cubic InUF6 (Fm-3m)
functional: r²SCAN+U
total magnetic moment per atom: 0.00 μB per atom

monoclinic BiAsO3 (Pc)
functional: r²SCAN+D4
total magnetic moment per atom: 0.00 μB per atom

Heusler VRu2Si, external pressure of 10 GPa
functional: r²SCAN
remark: not the ground state
total magnetic moment per atom: 0.25 μB per atom

tetragonal La2YCu (P4mm)
functional: r²SCAN
total magnetic moment per atom: 0.00 μB per atom

Pb3Ti2O7 (Imm2)
functional: r²SCAN
total magnetic moment per atom: 0.00 μB per atom

NiCu2 (C2/m)
functional: r²SCAN
total magnetic moment per atom: 0.00 μB per atom

ZrV4B2 (Cmmm)
functional: r²SCAN
total magnetic moment per atom: 0.00 μB per atom

rhombohedral CaMnF6 (R-3), under uniaxial strain of -3% in the [0001] direction
functional: GGA-PBEsol
total magnetic moment per atom: 0.38 μB per atom

Th3SeS2 (P-3m1)
functional: r²SCAN
total magnetic moment per atom: 0.00 μB per atom

monoclinic AsTe2 (C2/m)
functional: vdW-DF-cx
total magnetic moment per atom: 0.00 μB per atom

tetragonal MoPd3Pt4 (I4/mmm)
functional: r²SCAN
total magnetic moment per atom: 0.06 μB per atom

tetragonal SnP2 (P-42_1m)
functional: HSE06
total magnetic moment per atom: 0.00 μB per atom

TaCo3In2 (P4/mmm)
functional: r²SCAN
total magnetic moment per atom: 0.00 μB per atom

hexagonal Hf2Fe3Al (P6_3/mmc)
functional: r²SCAN
total magnetic moment per atom: 0.00 μB per atom

orthorhombic Ti5CrRu6 (Immm)
functional: r²SCAN
total magnetic moment per atom: 0.19 μB per atom

monoclinic BaPdSc2O6 (C2/m)
functional: r²SCAN
total magnetic moment per atom: 0.00 μB per atom